ordered TiMnFeGe0.5Si0.5 (P-4m2) by r2SCAN -> free-carrier plasma frequency 2.92 eV, RMS Fermi velocity 2.78 ×10⁵ m/s, ρλ 17.4 ×10⁻¹⁶ Ω m², ω_p,min 2.73 eV, maximum plasma energy ħω_p 3.00 eV, product of bulk resistivity and mean free path (ρ_0λ) along the optimal axis 16.9 ×10⁻¹⁶ Ω m²